When tetragonal Ir2CaSrSi2 [P4mm] is calculated with r2SCAN, the unscreened Drude plasma energy is 3.67 eV, the lowest unscreened intraband plasma energy over electric-field directions is 3.33 eV, the lowest plasmon excitation energy is 13.78 eV, the solar-weighted absorptance of an optically thick sample is 54 %, the T_vis of a 10 nm film is 38 % and the spectral width of the hyperbolic regime is 0.00 eV.
We ran r2SCAN on orthorhombic MoW14Ta [Cmmm] and found that its calculated bandgap is 0.00 eV.
We ran r2SCAN+rVV10 on trigonal Mn2TiSe6 [P-3m1] and found that its lattice parameter a is 3.558 angstrom, its c-axis lattice parameter is 17.62 angstrom, its ρ_calc is 5.431 g/cc, its mean nearest-neighbour (NN) spacing is 2.506 angstrom, its minimum distance from Ti to its nearest neighbors is 2.555 angstrom and its longest Ti bond length in the first coordination shell is 2.555 angstrom.
We ran r2SCAN+DMFT at 600 K, paramagnetic, with an assumed rate for phonons on trigonal Co2BiO6 [P-31m] (remark: with mostly assumed scattering) and found that its DMFT resistivity at 600 K is 193 uOhm cm and its S (DMFT, 600 K) is 42 μV/K.
When orthorhombic Zn5AgSr6 [Cmmm] is calculated with r2SCAN, the real relative permittivity (n² − k²) at 633 nm is -4.7 and the imaginary part of the dielectric function at 633 nm is 8.7.
We ran r2SCAN with HSE06's shift on germanium-silicon-antimony-selenium glass (13 at.% Ge, 20 at.% Si, 25 at.% Sb and 42 at.% Se) (remark: a learned potential made the glass) and found that its refractive index at 1550 nm is 3.329.
We ran r2SCAN on orthorhombic CuMg6Si [Amm2] and found that its real relative permittivity (n² − k²) at 633 nm is -18 and its imaginary part of the dielectric function at 633 nm is 18.
When trigonal ZrU2Li6N6 [P-31m] is calculated with r2SCAN, the size of the spin moment per uranium atom with spin-orbit interaction included is 1.38 μ_B.
When monoclinic In5Ag2Y4 [P2/m] is calculated with r2SCAN, the real relative permittivity (n² − k²) at 633 nm is -1.0 and the imaginary part of the dielectric function at 633 nm is 15.
We ran r2SCAN+rVV10 with HSE06 band edges on rhombohedral KBrO3(11-20) on a trigonal CaCd2P2(0001) substrate and found that its VBM of KBrO3 relative to CaCd2P2 is -3.60 eV and its CBM of KBrO3 relative to CaCd2P2 is -0.43 eV.
When the (100) surface of Zr2Rh2In [P4/mbm] (7.5 Å film) is calculated with optB88-vdW, the near-Fermi-level density of states (DOS, window half-width ≈ 0.2 eV) is 0.669 states/eV per atom.
When orthorhombic YPSe [Pnma] is calculated with r2SCAN, the calculated smallest valence-to-conduction band separation at the same k-point is 0.63 eV.
When hexagonal BiBaLi [P6_3/mmc] is calculated with r2SCAN+rVV10, the calculated lowest direct bandgap including spin-orbit interaction is 0.50 eV.
We ran r2SCAN+rVV10 on tetragonal SnGaAgS4 [I-4] and found that its Pugh's ratio B/G is 2.29, its longitudinal sound velocity vL is 3.75 km s⁻¹, its transverse sound velocity is 1.97 km s⁻¹, its average acoustic velocity is 2.20 km s⁻¹, its Debye temperature TD is 229 K and its minimum lattice thermal conductivity is 0.52 W m⁻¹ K⁻¹.
When electrons in O3-NaScO2 [R-3m] is calculated with r2SCAN with spin–orbit coupling, the maximum PF/τ at 300 K is 16 ×10¹⁰ W/(m K² s), the maximum PF/τ at 600 K is 44 ×10¹⁰ W/(m K² s) and the maximum PF/τ at 900 K is 72 ×10¹⁰ W/(m K² s).
We ran r2SCAN+U on tetragonal CrFeMgO4 [P4_122] (T/K = 300) and found that its 50% thermal conductivity accumulation frequency at 100 nm grain size is 104 cm-1 and its 90% thermal conductivity accumulation frequency at 100 nm grain size is 220 cm-1.
We ran r2SCAN on tetragonal InRhCu2 [P4/mmm] (remark: metallic, and in good metals electrons carry most of the heat) and found that its κe (Wiedemann–Franz, 300 K) is 78 W m⁻¹ K⁻¹, its Pugh's ratio B/G is 2.35, its longitudinal sound velocity vL is 4.97 km s⁻¹, its transverse sound velocity is 2.59 km s⁻¹, its average acoustic velocity is 2.90 km s⁻¹, its Debye temperature TD is 357 K and its minimum lattice thermal conductivity is 0.96 W m⁻¹ K⁻¹.
We ran r2SCAN on triclinic ZrCa4N4(2-21) [P-1] (terminated by CaN (out of ZrCa4N4), with Ca3ZrN3 (out of ZrCa4N4) and ZrCa4N4 beneath) and found that its surface energy γ is 1.51 J/m².
When NbWRhIr [I-4m2] is calculated with r2SCAN, the average interband ε₂ between 800 and 2500 nm is 18.
We ran r2SCAN+rVV10 on PbSn2GeBr8 [P2/m] and found that its CBM effective mass is 0.41 mₑ.
When Y2Mn2Te5 [Immm] is calculated with r2SCAN+rVV10, the net magnetic moment μ is 0.00 μB/atom.
When orthorhombic ZnPd4La [Cmmm] is calculated with HISS, the lowest zone-center optical phonon frequency (negative if imaginary) is 52.44 cm-1.
We ran r2SCAN+rVV10 on orthorhombic Ga2Te3 [Imm2] (T/K = 600) and found that its median speed of heat-carrying phonons along the lowest-κ direction is 1.0 km s⁻¹ and its median lifetime of the phonons responsible for heat conduction along the hardest heat-flow direction is 11 ps.
When PbTiS2 [R-3m] is calculated with r2SCAN (remark: the magnetic order is undecided), the net magnetic moment μ is 0.14 μB/atom.
We ran r2SCAN on triclinic RuTl2Br2F4 [P-1] and found that its E_hull is 0.0 meV/atom, its cohesive energy is 3.46 eV/atom, its ρ_calc is 5.75 g/cc and its SOC-corrected formation energy is -1.571 eV/atom.
We ran r2SCAN on Cr3Al2B2 [Cmmm] (remark: metallic, and in good metals electrons carry most of the heat) and found that its Pugh's ratio B/G is 1.19, its longitudinal sound velocity vL is 8.16 km s⁻¹, its transverse sound velocity is 5.14 km s⁻¹, its average acoustic velocity is 5.65 km s⁻¹, its Debye temperature TD is 761 K and its minimum lattice thermal conductivity is 2.1 W m⁻¹ K⁻¹.
We ran r2SCAN on orthorhombic Ni3SrB [Imma] and found that its reflectivity (450 nm) is 51 %, its reflectivity (550 nm) is 59 %, its reflectivity (633 nm) is 60 % and its reflectivity (650 nm) is 60 %.
When monoclinic C10H12Cl2CuO6 [C2/c] is calculated with r2SCAN+rVV10, the DOS effective mass md* of the conduction band is 5.9 mₑ, the effective density of states at the conduction band edge at 300 K is 3.6e+20 cm^-3, the energy separation to the next conduction band of the same spin is 0.00 eV, the hole eff. mass is 23 mₑ, the hole density-of-states effective mass is 9.7 mₑ and the effective density of states at the valence band edge at 300 K is 7.5e+20 cm^-3.
When shcherbinaite (V2O5) is calculated with r2SCAN+U, the formation energy per atom is -2.29 eV/atom. Experiment gives V2O5 (Pmmn) a formation enthalpy of -373 kcal/mol (298 K).
We ran HSE06 on a W atom occupying a Sc lattice site (12-fold site) in cubic Sc4O [Pm-3m] (1 out of 32) and found that its near-Fermi-level density of states (DOS, window half-width ≈ 0.4 eV) is 1.066 states/eV per atom.
When tetragonal Ga4GeBi2Te [I-42m] is calculated with Boltzmann equation in r2SCAN+rVV10 (remark: without scattering by electrons; metallic, and in good metals electrons carry most of the heat; the lattice part leaves out scattering by electrons, so may be too high), the lattice thermal conductivity anisotropy ratio κ_max/κ_min at 300 K (BTE, r2SCAN) is 1.18, the minimum over directions of the lattice thermal conductivity κl at 300 K from r2SCAN Boltzmann transport is 6.93 W m⁻¹ K⁻¹ and the average κL at 300 K (BTE, r2SCAN) is 7.78 W m⁻¹ K⁻¹.
We ran r2SCAN+rVV10 on cubic BiRb2Cs [Fm-3m] and found that its E_hull is 0.0 meV/atom, its cohesive energy is 1.77 eV/atom, its ρ_calc is 4.75 g/cc and its SOC-corrected formation energy is -0.514 eV/atom.